Within r2SCAN+rVV10, from the optical spectrum, Ca2ZrN2 (space group R-3m, rhombohedral) is found to have a Drude plasma energy ħω_p of 3.63 eV.